* CsGdSe3Zn (space group No. 63), temperature: 600 K: r2SCAN+rVV10 median heat-carrier speed in the most thermally conductive direction 1.3 km/s, τ_median of heat carriers along the axis of largest κ 4.4 ps
* Ir4Sn4Sr3 (space group No. 217), 119Sn Mössbauer spectroscopy: DFT-r2SCAN Sn Mössbauer isomer shift with respect to CaSnO3 or SnO2 1.67 mm/s, Sn quadrupole splitting 1.56 mm/s, Sn-site Vzz -18.8 ×10²¹ V/m², EFG asymmetry (Sn) 0.00
* Ag5F2S4V (space group No. 38): r2SCAN with spin–orbit coupling (remark: The undoped crystal's own electrons and holes change the coefficient by 10 μV/K or more up to 10¹⁹ per cm³ at 600 K and up to 10²⁰ at 900 K, and the second set's often at heavier doping and lower temperature too. Those values hang on the gap, and on giving electrons and holes the same relaxation time. r2SCAN usually makes a gap too narrow. HSE06 gives these bands a gap of 1.10 eV) Seebeck coefficient α at room temperature without doping 78 uV/K, Seebeck coefficient α at 600 K without doping 40 uV/K, Seebeck coefficient α at 900 K without doping 21 uV/K
* Ni2AuIn4 (space group R-3m): DFT-r2SCAN compression modulus 92 GPa